According to HSE06, 1T-TiS2 in #164 has an a-axis length of 3.407 Å and a c-axis length of 6.518 Å. When it is measured, a = 3.4, c = 5.7 Å (1T).